Computed values

Crystal	Space group	System	Theory	Result
CdGa2GeAs4	I-42m	-	r2SCAN+rVV10	rigidity modulus 39 GPa; E 98 GPa
calcium iridium indium carbide Ca2IrInC	P4/mmm	-	DFT (r2SCAN)	volume per atom 20.4 A^3/atom
AgSO3F	P21	electrons	r2SCAN + SOC	thermopower S with 1e+18 carriers/cm³ at 300 K -414 μV/K; thermopower S with 1e+19 carriers/cm³ at 300 K -222 μV/K; thermopower S with 1e+20 carriers/cm³ at 300 K -73 μV/K
CdIn4As4Se	R3m	-	r2SCAN+rVV10	rigidity modulus 25 GPa; E 67 GPa
MgMnGeO4	Pnma	-	r2SCAN+U	rigidity modulus 56.1 GPa; E 146 GPa; ν 0.30; volumetric mass density 4.40 g/cm3; bulk modulus B 119 GPa; elastic anisotropy (universal index) 0.43
SrHCl	P4/nmm	-	DFT (r2SCAN)	phonon free energy at 50 K 71 meV atom⁻¹; phonon free energy at 100 K 68 meV atom⁻¹; phonon free energy at 200 K 53 meV atom⁻¹; phonon free energy at 298 K 30 meV atom⁻¹; phonon free energy at 600 K -75 meV atom⁻¹; phonon free energy at 1000 K -268 meV atom⁻¹
MnSbO4	Cmmm	-	r2SCAN+U	electric field gradient (EFG) Vzz at manganese nuclei 4.71 ×10²¹ V/m²; asymmetry parameter of the electric field gradient at Mn 0.75; unsigned quadrupole coupling constant (QCC) of Mn 37.6 MHz; max. NQR freq. (Mn) 10.4 MHz; electric field gradient (EFG) Vzz at antimony nuclei -7.38 ×10²¹ V/m²; asymmetry parameter of the electric field gradient at Sb 0.23
FrCoF6	P-1	-	hybrid DFT (HSE06)	computed band gap 2.86 eV
Na2CaOsCl8	P2/m	-	r2SCAN+rVV10	magnitude of the Os spin magnetic moment with spin-orbit coupling 1.09 μ_B
iron nickel telluride FeNiTe	P-3m1	ultrathin sheet, 2L	DFT (LDA)	energy of cleavage 0.28 J m-2
Hf3ZrC2Sb2	P3m1	-	DFT (r2SCAN)	density of states at the Fermi energy 0.44 per eV per atom
calcium iron germanide Ca3Fe2Ge4	C2/m	-	DFT (r2SCAN)	fractional change in magnetic moment per fractional change in volume 0.64; bulk modulus B 59.2 GPa